Computed values

| Compound | Symmetry | Functional | DOS(E_F) [per eV per atom] |
|---|---|---|---|
| Al2Zn2La | I4/mmm, tetragonal | r²SCAN | 0.30 |